crystal  space group  system  functional  remark  result  measured
SnZn4S3Se2  Imm2  -  hybrid DFT (HSE06)  -  ΔEf -0.7 eV/atom  -
La2GaSn  Amm2  -  DFT (r2SCAN)  -  magnetic moment per atom 0.3 μB per atom  -
Sr₂MnPt₄Sn₃  P-4m2  -  DFT (r2SCAN)  -  nearest-neighbour Pt–Sn distance 2.64 Å; nearest-neighbour Mn–Pt distance 2.66 Å; nearest-neighbour Sr–Pt distance 3.48 Å  -
La2Au4Zn3Al  P-4m2  (001) surface, ending in La over Au  DFT (r2SCAN)  -  electron work function 2.2 eV  -
Ni₃AuSn₂Sb  P1  -  DFT (PBEsol)  -  average volume per atom 17 Å³/atom  -
Y₆RuBr₁₀  P-1  -  r2SCAN+rVV10  -  highest spin moment in any atom-centred sphere 0.17 μ_B  -
ZrPd₇Sb₂  I4/mmm  -  DFT (r2SCAN)  -  plasma frequency ωp 2.93 eV; Fermi velocity vF (rms) 4.24 ×10⁵ m/s; ρ·λ 29.7 ×10⁻¹⁶ Ω m²; ωp,min 2.51 eV; maximum plasma frequency 3.12 eV; best-axis ρλ 26.2 ×10⁻¹⁶ Ω m²  -
Hf₃Pd₄Sb₄  I-42m  -  DFT (r2SCAN)  -  per-atom electron population of the occupied Sb(5p) states 3.7; occupied Sb 5p band center relative to the valence band maximum -3.08 eV  -
KNiH₉C₂O₁₀  P-1  -  r2SCAN+U  -  elastic constant C11 57.7 GPa; elastic constant C12 33.2 GPa; elastic constant C13 28.3 GPa; elastic constant C22 92.3 GPa; elastic constant C23 40.4 GPa; elastic constant C33 56.2 GPa  -
La₃In₅ (111) surface  Cmcm  top layer La, then La and 2 In  DFT (r2SCAN)  -  γ_surf 0.8 J/m^2  -
CdSb2PbO6  R3  -  DFT (r2SCAN)  doubtful  CBM effective mass 0.79 m_0  -
Zn₃V₂O₈  P-1  at 5 GPa  DFT (r2SCAN)  -  average volume per atom 11 Å³/atom  -
CrCl3·6H2O  C2/c  -  r2SCAN+U+rVV10  -  Weiss temperature 0.12 K  -
sulvanite-type Cu₃VTe₄  -  -  r2SCAN+rVV10  -  magnetic moment per atom 0.0 μB per atom  -
Ca₂Pd₃Bi  R-3m  -  DFT (r2SCAN)  -  mean net atomic charge of Ca from Bader analysis 1.37 e; mean net atomic charge of Pd from Bader analysis -0.80 e; mean net atomic charge of Bi from Bader analysis -0.33 e  -
Ag3AuTe2  I4132  -  DFT (r2SCAN)  -  nearest-neighbour Au–Te distance 2.64 Å; nearest-neighbour Ag–Te distance 2.96 Å  -
PbGe₄O₉  C2  p-type carriers  r2SCAN + spin-orbit coupling  -  Seebeck coefficient S at T = 300 K and doping concentration 1e+18 cm⁻³ 746 uV/K; Seebeck coefficient S at T = 300 K and doping concentration 1e+19 cm⁻³ 548 uV/K; Seebeck coefficient S at T = 300 K and doping concentration 1e+20 cm⁻³ 350 uV/K; Seebeck coefficient S at T = 300 K and doping concentration 1e+21 cm⁻³ 160 uV/K  -
TiGeMoO₆  P-42₁m  -  PET-OMat, harmonic, on a structure that the potential relaxed and DFT didn't  -  lowest zone-center optical phonon frequency (MLIP, imaginary shown as negative) -40 1/cm; MLIP highest zone-center phonon frequency without the non-analytical correction 749 1/cm; minimum phonon frequency over cell-doubling q-points with a machine-learned interatomic potential (negative values denote imaginary frequencies) -47 1/cm; most negative phonon frequency (MLIP, 0 if no imaginary modes) -47 1/cm; phonon ω_max (MLIP) 770 1/cm  -
ordered LaRuSi₀.₇₅Ge₀.₂₅  I4mm  at 1.5 GPa  hybrid DFT (HSE06)  -  softest optical mode frequency at q = 0 (negative if unstable) 89.72 1/cm  -
orthorhombic Ag2SO4  Fddd  -  rev-vdW-DF2  -  ΔEf -0.9 eV/atom  formation enthalpy -170.5 kcal/mol (298 K)
Ba₂PdNiSb₂  P-6m2  biaxially strained by +2.4% in the (0001) plane, cell otherwise fixed  hybrid DFT (HSE06)  doubtful: the run may have ended in a false, metastable or unconverged electronic or spin state  average DOS within approximately ±0.2 eV of the Fermi level 0.552 states/eV per atom; degree of spin polarisation around EF -40.97 %; highest spin magnetic moment among all atomic sites 0.291 μ_B; strain energy 14.71 meV per atom  -
NaMgMn₂O₄  P-1  -  r2SCAN+U  -  average volume per atom 10 Å³/atom  -
Ba₃Mg₂Zn₄  C2/m  -  DFT (r2SCAN)  -  plasma frequency ωp 2.99 eV; Fermi velocity vF (rms) 4.14 ×10⁵ m/s; ρ·λ 24.9 ×10⁻¹⁶ Ω m²; ωp,min 1.67 eV; maximum plasma frequency 3.74 eV; best-axis ρλ 17.5 ×10⁻¹⁶ Ω m²  -
AlSiP  P3m1  electrons  HSE06 + spin-orbit coupling  -  largest ratio of power factor to scattering time at 300 K 11 ×10¹⁰ W/(m K² s); largest ratio of power factor to scattering time at 600 K 36 ×10¹⁰ W/(m K² s); largest ratio of power factor to scattering time at 900 K 74 ×10¹⁰ W/(m K² s)  -